At the r2SCAN+DMFT at 600 K with a fixed double counting, paramagnetic level, BaNiZn2 in Cmcm shows a band gap of the paramagnetic state from DMFT of 0.0 eV, a DMFT mass enhancement of 1.06, a Sommerfeld coefficient γ per formula unit from DMFT of 4.9 mJ/(mol K²), a largest DMFT instantaneous local moment m_inst along the spin quantisation axis of 0.81 μB and a largest PM-state long-lived site magnetic moment along one axis calculated with DMFT of 0.03 μB.
At the PBEsol+DMFT at 600 K with a fixed double counting, paramagnetic level, Ni2Pd9CdTe2 in P4/mmm, #123 (double counting: fixed, bands: pbesol, kelvin: 600) shows a band gap of the paramagnetic state from DMFT of 0.0 eV, a largest PM-state long-lived site magnetic moment along one axis calculated with DMFT of 0.78 μB and a largest DMFT instantaneous local moment m_inst along the spin quantisation axis of 1.05 μB.
At the r2SCAN+DMFT at 600 K with a fixed double counting, paramagnetic level, Mn3Fe5 in Cmmm shows a band gap of the paramagnetic state from DMFT of 0.0 eV, a largest DMFT instantaneous local moment m_inst along the spin quantisation axis of 2.83 μB and a long-lived local magnetic moment (DMFT) of 2.17 μB.
At the r2SCAN+DMFT at 600 K with a fixed double counting, paramagnetic level, τ-manganese aluminum in P4/mmm, #123 (double counting: fixed, kelvin: 600) shows a band gap of the paramagnetic state from DMFT of 0.0 eV and a largest DMFT instantaneous local moment m_inst along the spin quantisation axis of 2.82 μB.
According to PBEsol+DMFT at 600 K with a fixed double counting, paramagnetic, MnBe3 in Pmmn, #59 (double counting: fixed, bands: pbesol, kelvin: 600) has a band gap of the paramagnetic state from DMFT of 0.0 eV, a DMFT mass enhancement of 2.94, a Sommerfeld coefficient γ per formula unit from DMFT of 46.7 mJ/(mol K²), a largest PM-state long-lived site magnetic moment along one axis calculated with DMFT of 1.20 μB and a largest DMFT instantaneous local moment m_inst along the spin quantisation axis of 2.18 μB.
According to r2SCAN+DMFT at 600 K with a fixed double counting, paramagnetic, V3N2 in Pmn2_1, #31 (double counting: fixed, bands: r2scan, kelvin: 600) has a band gap of the paramagnetic state from DMFT of 0.0 eV, a DMFT mass enhancement of 1.31, a Sommerfeld coefficient γ per formula unit from DMFT of 10.6 mJ/(mol K²), a largest PM-state long-lived site magnetic moment along one axis calculated with DMFT of 0.21 μB and a largest DMFT instantaneous local moment m_inst along the spin quantisation axis of 1.78 μB.
According to r2SCAN+DMFT at 600 K with a fixed double counting, paramagnetic, NiFe5B16N16S6 in C2, #5 (double counting: fixed, bands: r2scan, kelvin: 600) has a band gap of the paramagnetic state from DMFT of 0.0 eV, a largest PM-state long-lived site magnetic moment along one axis calculated with DMFT of 1.26 μB and a largest DMFT instantaneous local moment m_inst along the spin quantisation axis of 2.25 μB.
At the PBEsol+DMFT at 600 K with a fixed double counting, paramagnetic level, CoPt2 in Immm, #71 (double counting: fixed, bands: pbesol, kelvin: 600) shows a band gap of the paramagnetic state from DMFT of 0.0 eV, a DMFT mass enhancement of 2.50, a Sommerfeld coefficient γ per formula unit from DMFT of 44.3 mJ/(mol K²), a largest PM-state long-lived site magnetic moment along one axis calculated with DMFT of 1.40 μB and a largest DMFT instantaneous local moment m_inst along the spin quantisation axis of 1.85 μB.